Calculated properties

Crystal	Symmetry	System	Method	Remark	Result
2H-calcium digermanide	-	positive charge carriers (holes)	r2SCAN+SOC	The undoped crystal's own electrons and holes change the coefficient by 10 μV/K or more up to 10²⁰ per cm³ at 300 K, up to 10²⁰ at 600 K and up to 10²⁰ at 900 K, and the second set's often at heavier doping and lower temperature too. Those values, of which some even have their sign reversed, hang on the overlap, and on giving electrons and holes the same relaxation time. r2SCAN can close a real gap. HSE06 gives these bands no gap	thermopower S with 1e+18 carriers/cm³ at 600 K -67 μV K⁻¹; thermopower S with 1e+19 carriers/cm³ at 600 K -66 μV K⁻¹; thermopower S with 1e+20 carriers/cm³ at 600 K -56 μV K⁻¹
KLi3GeO4	P-1	-	r2SCAN meta-GGA	-	me* at 3° from the (100) plane normal 0.52 m₀; conduction-band effective mass at 13° from [01−1] 0.53 m₀; conduction-band effective mass at 4° from [011] 0.56 m₀
Pa2CoC2	I4/mmm	-	r2SCAN meta-GGA	-	Co-site Vzz -13.0 ×10²¹ V/m²; ηQ(Co) 0.00; magnitude of CQ(Co) 132 MHz; max. NQR freq. (Co) 28.2 MHz; C-site Vzz 0.14 ×10²¹ V/m²; ηQ(C) 0.00
Gd2BiO2	I4/mmm	-	r2SCAN meta-GGA	without LO-TO splitting	highest optical phonon frequency at Γ 509 1/cm
Ca3Ce2UAs6	C2/m	-	r2SCAN+rVV10	-	cell volume per atom 26 Å³/atom
Ba2VN3	Cmce	evaluated at temperature T = 600 K	r2SCAN meta-GGA	-	cutoff frequency for 50% of the phonon heat transport 60 1/cm; cutoff frequency for 90% of the phonon heat transport 431 1/cm
CaZrV2O8	I-4m2	mobile electrons	r2SCAN+SOC	-	thermopower S with 1e+18 carriers/cm³ at 900 K -637 μV K⁻¹; thermopower S with 1e+19 carriers/cm³ at 900 K -439 μV K⁻¹; thermopower S with 1e+20 carriers/cm³ at 900 K -247 μV K⁻¹; thermopower S with 1e+21 carriers/cm³ at 900 K -88 μV K⁻¹
C3H4BN2Cl3	P-1	H vacancy, site 2i at 0.45 0.73 0.86	r2SCAN+rVV10 with HSE06 band edges	further charges may be stable	(+/0) charge transition level above the VBM 2.04 eV; (+/0) charge transition level below the CBM 3.65 eV; (0/-) charge transition level above the VBM 2.69 eV; (0/-) charge transition level below the CBM 3.00 eV
La2AgZn5	Cmcm	-	r2SCAN meta-GGA	-	La 5d partial density of states at the Fermi level per eV per La atom 1.40; La 4f partial density of states at the Fermi level per eV per La atom 0.15; Ag 4d partial density of states at the Fermi level per eV per Ag atom 0.060; Zn 3d partial density of states at the Fermi level per eV per Zn atom 0.010
GaGe2SbTe6	P312	-	r2SCAN+rVV10	-	cell volume per atom 31 Å³/atom
Tl2SnAs2O6	P-3m1	-	the RPA on parting layers (on PBEsol's orbitals, with r2SCAN+rVV10's spacing and relaxation)	-	E_exf (RPA) 20.6 meV/Å^2
LiMgYAg	F-43m	1 + 1 superlattice	PET-OMAD-S (machine-learned potential)	-	VRH Poisson's ratio 0.440
MgHgTe2	Pmn21	-	TPSS	-	mh* (harmonic average over directions) 0.113 m₀
BaZnPF	P4/nmm	-	r2SCAN meta-GGA	-	formation energy from the elements -2.1 eV/atom
Pd2InAl	P21	-	r2SCAN meta-GGA	-	mean net atomic charge of Pd from Bader analysis -1.10 e; mean net atomic charge of In from Bader analysis 0.58 e; mean net atomic charge of Al from Bader analysis 1.62 e
CrMnRu2	Amm2	-	r2SCAN meta-GGA	-	NN Cr–Mn separation 2.41 Å; NN Mn–Ru separation 2.48 Å; NN Cr–Ru separation 2.49 Å
Ti3NbO8	P2/m	-	r2SCAN+U	-	ρλ product along the least favorable axis 61.0 ×10⁻¹⁶ Ω m²; transport spin polarization 44 %
La2BiNF	I-4m2	-	r2SCAN meta-GGA	-	mean net atomic charge of La from Bader analysis 1.87 e; mean net atomic charge of Bi from Bader analysis -1.21 e; mean net atomic charge of N from Bader analysis -1.70 e; mean net atomic charge of F from Bader analysis -0.82 e
TaRu6In5	Cmmm	-	r2SCAN meta-GGA	-	Re(ε) at 633 nm 10; imaginary part of the dielectric function at 633 nm 17
MgSbAs	I212121	-	rMS-RPBEl	-	electron band mass 0.19 m₀
Ba3Co4Ge4	I-43m	-	r2SCAN meta-GGA	-	ε2^inter(0.5 eV) 41; ε2^inter(0.75 eV) 41; ε2^inter(1 eV) 32; ε2^inter(1.25 eV) 30; ε2^inter(1.5 eV) 24; ε2^inter(2 eV) 16
PdAuGa3	Immm	-	r2SCAN meta-GGA	-	DOS(EF) (with SOC) 0.29 per eV per atom
Na3Cu3SeS2	Cmcm	-	HSE06 hybrid DFT	-	calculated E_gap 1.5 eV
In3N2As	I-4m2	-	DFT (PBEsol)	-	density 6.497 g/cm3; avg. NN distance rNN 2.263 Å; unit cell dimension a 3.783 Å; c-axis length 15.98 Å; mean distance between the In site and its first-shell neighbors 2.205 Å